Calculated properties

According to DFT-r2SCAN, Hf5TiN5 (space group C2/m) has a spread of the superconducting gap over the Fermi surface in r2SCAN of 107 %, a coherence length without defects in r2SCAN of 80 nm, a London penetration depth without defects of 65 nm, a product of λ and the phonons' mean square energy in r2SCAN of 718 meV² and a logarithmic mean energy of the phonons that couple in r2SCAN of 20.8 meV.